Simulation summary

Cs2AgBiCl6 double perovskite (Fm-3m) by CHGNet 0.3.0 (machine-learned potential) → unit cell volume (Z = 4) 1313 Å³
Ca$_{2}$MgZnN (P4/mmm, tetragonal) by HSE → volume of the unit cell (Z = 1) 103.6 Å³, volume per atom 20.72 Å³